Compound; Space group; Case; lab value; Theory; Result
Ca2PdAu3Al4; P-4m2; -; -; r2SCAN meta-GGA; "energy above the ground-state hull 34 meV atom⁻¹; cohesive energy (E_coh) 4.02 eV/atom; total DOS at the Fermi energy 0.45 per eV per atom; Sommerfeld parameter γ from the bare DOS at EF 10.6 mJ/(mol K²); mass density 7.44 g cm⁻³; formation enthalpy with spin-orbit coupling -0.754 eV/atom"
MoPd4Ag; Pmmm; -; -; r2SCAN meta-GGA; "energy above the ground-state hull 12 meV atom⁻¹; cohesive energy (E_coh) 4.22 eV/atom; total DOS at the Fermi energy 0.56 per eV per atom; Sommerfeld parameter γ from the bare DOS at EF 7.86 mJ/(mol K²); mass density 11.44 g cm⁻³"
Mn2SiGe; P21; -; -; PBEsol+DMFT; linear specific heat coefficient γ 27.204 mJ/(mol K²)
orthorhombic Zr2MoGe6; No. 21; -; -; PBEsol+DMFT; linear specific heat coefficient γ 5.508 mJ/(mol K²)
tetragonal NiAgIn4; No. 123; -; -; r2SCAN meta-GGA; "energy above the ground-state hull 9 meV atom⁻¹; cohesive energy (E_coh) 2.97 eV/atom; total DOS at the Fermi energy 0.36 per eV per atom; Sommerfeld parameter γ from the bare DOS at EF 5.04 mJ/(mol K²); mass density 8.01 g cm⁻³"
rhombohedral Ag3Al4; No. 160; -; -; r2SCAN meta-GGA; "energy above the ground-state hull 22 meV atom⁻¹; cohesive energy (E_coh) 3.30 eV/atom; total DOS at the Fermi energy 0.24 per eV per atom; Sommerfeld parameter γ from the bare DOS at EF 3.92 mJ/(mol K²); mass density 6.23 g cm⁻³"
rhombohedral Ti2W2C3; No. 166; -; -; PBEsol+DMFT; linear specific heat coefficient γ 9.114 mJ/(mol K²)
β-Ta; No. 113; -; "Ta (Im-3m): density 16.6 g/cm³ (bulk); Ta (bcc, Im-3m): cohesive energy 8.1 eV per atom, Sommerfeld coefficient 6 mJ/(mol K²)"; r2SCAN meta-GGA; "energy above the ground-state hull 0.0 meV atom⁻¹; cohesive energy (E_coh) 7.97 eV/atom; total DOS at the Fermi energy 0.69 per eV per atom; Sommerfeld parameter γ from the bare DOS at EF 1.64 mJ/(mol K²); mass density 16.3 g cm⁻³; formation enthalpy with spin-orbit coupling -0.013 eV/atom"
orthorhombic CaAl4Te7; No. 31; -; -; r²SCAN+rVV10; "vibrational entropy at 50 K 85 J/(mol K); vibrational entropy at 100 K 197 J/(mol K); vibrational entropy at 200 K 356 J/(mol K); vibrational entropy at 298 K 463 J/(mol K); vibrational entropy at 600 K 665 J/(mol K); vibrational entropy at 1000 K 816 J/(mol K)"
L12 NiPt3; Pm-3m; -; -; r2SCAN meta-GGA; "isobaric heat capacity at 300 K 102.4 J/(mol K); gravimetric heat capacity (T = 300 K) 0.159 J/g·K; electronic specific heat Cel 3.6 J/(mol K)"
Sc4Ti2Ge3N3; C2/c; -; -; r2SCAN meta-GGA; "energy above the ground-state hull 66 meV atom⁻¹; cohesive energy (E_coh) 5.69 eV/atom; total DOS at the Fermi energy 0.31 per eV per atom; Sommerfeld parameter γ from the bare DOS at EF 8.6 mJ/(mol K²); mass density 5.14 g cm⁻³"
pentahydrite (MgSO4·5H2O); -; -; -; r²SCAN+rVV10; "molar heat capacity at constant volume at 50 K 42 J/(mol K); molar heat capacity at constant volume at 100 K 107 J/(mol K); molar heat capacity at constant volume at 200 K 202 J/(mol K); molar heat capacity at constant volume at 298 K 267 J/(mol K); molar heat capacity at constant volume at 600 K 363 J/(mol K); molar heat capacity at constant volume at 1000 K 420 J/(mol K)"
trigonal Rh5Co; No. 164; biaxially strained by +1% in the (0001) plane; -; PBEsol+DMFT; linear specific heat coefficient γ 37.920 mJ/(mol K²)
monoclinic LaY5Sb6; No. 12; -; -; r²SCAN+rVV10; "energy above the ground-state hull 8 meV atom⁻¹; cohesive energy (E_coh) 4.98 eV/atom; total DOS at the Fermi energy 0.11 per eV per atom; Sommerfeld parameter γ from the bare DOS at EF 3.1 mJ/(mol K²); mass density 5.98 g cm⁻³; formation enthalpy with spin-orbit coupling -1.418 eV/atom"
monoclinic Nb6C5; -; -; -; r2SCAN meta-GGA; "vibrational entropy at 50 K 6 J/(mol K); vibrational entropy at 100 K 38 J/(mol K); vibrational entropy at 200 K 120 J/(mol K); vibrational entropy at 298 K 191 J/(mol K); vibrational entropy at 600 K 353 J/(mol K); vibrational entropy at 1000 K 486 J/(mol K)"
trigonal AgCoIrF6; No. 163; -; -; r²SCAN+U; "molar heat capacity at constant volume at 50 K 51.3 J/(mol K); molar heat capacity at constant volume at 100 K 101.7 J/(mol K); molar heat capacity at constant volume at 200 K 163.8 J/(mol K); molar heat capacity at constant volume at 298 K 190.8 J/(mol K); molar heat capacity at constant volume at 600 K 215.1 J/(mol K); molar heat capacity at constant volume at 1000 K 220.5 J/(mol K)"
rhombohedral HgSn2As2; No. 166; -; -; r²SCAN+rVV10; "energy above the ground-state hull 93 meV atom⁻¹; cohesive energy (E_coh) 2.74 eV/atom; total DOS at the Fermi energy 0.29 per eV per atom; Sommerfeld parameter γ from the bare DOS at EF 3.40 mJ/(mol K²); mass density 7.70 g cm⁻³; formation enthalpy with spin-orbit coupling 0.018 eV/atom"
RuSi4P4; P1; -; -; r²SCAN, quasi-harmonic to first order, at constant pressure, with the electrons' part, if any; CP (r²SCAN, T = 300 K) 180.9 J/(mol K)
cubic RhNiP; No. 216; -; -; r2SCAN meta-GGA; "lowest zone-center optical phonon frequency (negative if imaginary) 237.8 1/cm; average linear CTE at 300 K 9.037 ×10⁻⁶ K⁻¹; macroscopic Grüneisen parameter at 300 K 2.060; heat capacity at constant pressure (300 K) 68.85 J/(mol K); S(298.15 K) 79.23 J/(mol K)"
monoclinic FeCo2Ni3; No. 11; -; -; r2SCAN meta-GGA; "energy above the ground-state hull 84 meV atom⁻¹; cohesive energy (E_coh) 4.69 eV/atom; total DOS at the Fermi energy 0.88 per eV per atom; Sommerfeld parameter γ from the bare DOS at EF 12.42 mJ/(mol K²); mass density 8.95 g cm⁻³"
monoclinic Nb5W5Mo2; No. 12; -; -; r2SCAN meta-GGA; "energy above the ground-state hull 11 meV atom⁻¹; cohesive energy (E_coh) 7.01 eV/atom; total DOS at the Fermi energy 0.49 per eV per atom; Sommerfeld parameter γ from the bare DOS at EF 13.9 mJ/(mol K²); mass density 13.14 g cm⁻³; formation enthalpy with spin-orbit coupling -0.064 eV/atom"
orthorhombic CaMgIn4; No. 71; -; -; r2SCAN meta-GGA; "energy above the ground-state hull 43 meV atom⁻¹; cohesive energy (E_coh) 2.54 eV/atom; total DOS at the Fermi energy 0.33 per eV per atom; Sommerfeld parameter γ from the bare DOS at EF 4.68 mJ/(mol K²); mass density 5.53 g cm⁻³"
RaSrGe; Pnma; -; -; r²SCAN, harmonic, at constant volume; harmonic heat capacity at 298 K by r2SCAN 73.5 J/(mol K)
orthorhombic CoMnO4; No. 26; -; -; r²SCAN+U+rVV10; "vibrational entropy at 50 K 3.6 J/(mol K); vibrational entropy at 100 K 13.8 J/(mol K); vibrational entropy at 200 K 45.0 J/(mol K); vibrational entropy at 298 K 79.8 J/(mol K); vibrational entropy at 600 K 163.8 J/(mol K); vibrational entropy at 1000 K 235.8 J/(mol K)"